Calculated properties

DFT (r2SCAN) run on BaLa2O4 (space group Fd-3m) finished: magnetic moment = 0.0 μB/atom
r2SCAN, harmonic run on Y6MoO12 (space group R-3) finished: top of the phonon spectrum by r2SCAN = 763 cm⁻¹, lowest phonon among the waves that double the cell (negative if imaginary) by r2SCAN = 70 cm⁻¹, ratio of the lowest phonon gap's upper edge to its lower (1 if there is no gap) by r2SCAN = 1.09, harmonic heat capacity per volume at 298 K by r2SCAN = 2.427 MJ/(m³·K)
HSE06+D3(BJ) run on Bi₂Sb₄Se₃Te₆ (space group Cm), isolated sheet, 2 monolayers (remark: doubtful) finished: surface ionization energy = 5.3 eV
DFT (r2SCAN) run on Dy₅BS₄ (space group I4/m) finished: formation energy = -2.0 eV/atom
DFT (r2SCAN) run on MnRhPtZn (space group F-43m) finished: largest spin moment within a sphere = 3.93 μB
DFT (r2SCAN) run on PbAl₄O₇ (space group Pmn2₁) finished: energy above hull = 56 meV/atom, cohesive energy = 6.00 eV/atom, density = 4.37 g/cm³, formation energy with spin-orbit coupling = -2.883 eV/atom
r2SCAN+rVV10 run on AuGe4Te5 (space group I4/mmm) finished: plasma frequency = 4.04 eV, rms Fermi velocity = 8.11 ×10⁵ m/s, resistivity times mean free path = 25.4 ×10⁻¹⁶ Ω m², lowest plasma frequency = 3.45 eV, highest plasma frequency = 5.01 eV, resistivity times mean free path along best axis = 17.2 ×10⁻¹⁶ Ω m²
r2SCAN+rVV10 run on C₄H₄O₂ (space group P1̄) finished: calculated least direct gap = 4.24 eV